Formula  Space group  Theory  Result
ScTa3O9 (scandium tantalum oxide)  Pnma  MACE-MPA-0+D3(BJ) (machine-learned potential)  unit cell volume 585.2 Å³; number of formula units Z 4; volume per atom 11.25 Å³
Ti-V-Zn compound TiVZn6  P4/mmm  PET-MAD-S 1.6 (machine-learned potential)  unit cell volume (Z = 1) 111.9 Å³
Hf4C3O  Cmmm  r2SCAN  unit cell volume (16 atoms) 197.0 Å³
NbMoSSe3  P3m1  LDA  unit cell volume (Z = 1) 116.2 Å³
ordered Mg0.5Zn0.5Na2SiSe4  Amm2  PBEsol  unit cell volume 849.4 Å³; number of atoms in the cell 32; volume per atom 26.54 Å³
Fe3GeTe2  P6_3/mmc  PBE  unit cell volume 243.8 Å³; number of atoms in the cell 12
2H-ZnS  -  r2SCAN  unit cell volume 78.35 Å³; number of atoms in the cell 4
Ag2HgSiSTe3  Cm  MACE-MPA-0 (machine-learned potential)  unit cell volume (16 atoms) 494.1 Å³; volume per atom 30.88 Å³